formula & space group & theory & result \\
\hline
L12 InAg3 & - & r2SCAN+D3(BJ) & cell volume (Z = 1) 71.85 Å³; volume per atom 17.96 Å³ \\
orthorhombic ZrCuNaS3 & Cmcm & DFT-HSE06 & cell volume 473.0 Å³; number of formula units Z 4 \\
tetragonal Ni9PtPdMn & P4mm & DFT-r2SCAN & unit cell volume (12 atoms) 139.6 Å³ \\
hexagonal AuAgK2Te2 & P-6m2 & r2SCAN+rVV10 & conventional cell volume (Z = 1) 183.1 Å³; volume per atom 30.51 Å³ \\